Simulation summary

compound	symmetry	functional	result
I4/mmm Pt2Si(101)/Pnma MoO3(100) interface	-	r2SCAN+rVV10	shortest nearest-neighbor distance across the interface 1.67 Å; dipole potential step across the interface -1.48 eV
La3Mo4O16F	P-1, no. 2	r2SCAN meta-GGA	hole effective mass at 4° from the a axis 5.8 m₀; m_h* (10° from b) 16 m₀; hole effective mass at 5° from the normal to the ab plane 40 m₀
TiSeS	R3m, no. 160	r2SCAN+rVV10	color coordinate L* 67; color coordinate a* 12; b* value 15; CIELAB chroma C* 19
Ho2Cu2O5	Pna21	r2SCAN meta-GGA	bulk modulus B 136 GPa